Computed values

We ran r2SCAN meta-GGA on AgInS2 in #33 and found that its largest electro-optic tensor element rij is 3.60 pm/V, its maximum electro-optic figure of merit n³r is 60.1 pm/V and its max. EO figure of merit n³r/εr (εr parallel to the field) is 6.23 pm/V.